Simulation summary

Compound, Space group, System, Theory, Zero phonon line (electron capture at charge -2) [eV], Relaxation energy (electron capture at charge -2) [eV], Mean phonon energy (electron capture at charge -2) [meV], Lower bound on the Huang Rhys factor (electron capture at charge -2), Classical barrier to nonradiative capture (electron capture at charge -2) [eV], Emission peak if radiative (electron capture at charge -2) [eV]
MgGa2SiN4, "I-42m, #121", Ga vacancy defect, r2SCAN with HSE06 band edges, 1.27, 0.65, 77, 8.4, 0.15, 0.62